Calculated properties

formula; symmetry; system; functional; calculated lowest dipole-allowed excitonic transition energy (using the G_0W_0 gap) [eV]
AlBe2F14H4InNNa2Tl3; P1; gap: G0W0; the Bethe-Salpeter equation (on r2SCAN's bands, from G0W0's gap); 5.80